Crystal & Symmetry & System & Functional & Remark & Result \\
\hline
thallium erbium copper sulfide (TlEr$_2$Cu$_3$S$_5$) & Cmcm, No. 63 & - & r2SCAN & - & electron–LO-phonon coupling constant α$_e$ 1.48; electron-polaron binding energy E$_b$ 34 meV; electron polaron effective mass 0.85 m_e; Fröhlich coupling constant α for holes 2.72; polaronic binding energy of a hole 63 meV; averaged LO-phonon energy E$_{LO}$ 22 meV \\
Co$_2$Ni$_6$SiGe$_3$ & Pm, No. 6 & neutral silicon antisite on the cobalt site (next to 3 Ge, 8 Ni and 2 Si), 24-atom supercell, elemental reference states & HSE06 & doubtful: it includes the strain energy of another functional's geometry & ΔE$_f$ 0.37 eV \\